{"compound": "baddeleyite-type HfO2", "system": "substitutional Ti on the Hf site (Ti_Hf)", "method": "r²SCAN with HSE06 band edges", "remark": "further charges may be stable", "zero phonon line (hole capture at charge -1) [eV]": 3.93, "relaxation energy (hole capture at charge -1) [eV]": 0.89, "mean phonon energy (hole capture at charge -1) [meV]": 72, "lower bound on the Huang Rhys factor (hole capture at charge -1)": 12.4, "classical barrier to nonradiative capture (hole capture at charge -1) [eV]": 2.57, "emission peak if radiative (hole capture at charge -1) [eV]": 3.04}
{"compound": "cubic SrNbF6", "space_group": "Fm-3m, no. 225", "method": "PET-MAD-S 1.6 (machine-learned potential)", "formation energy [eV/atom]": -3.58}